DFT results

[r2SCAN] CuNiSe₂ (P3m1) (remark: the magnetic order is undecided): net moment per formula unit = 0.00 μB
[r2SCAN] CoS₂V (P3m1): net magnetic moment per formula unit = 0.00 μB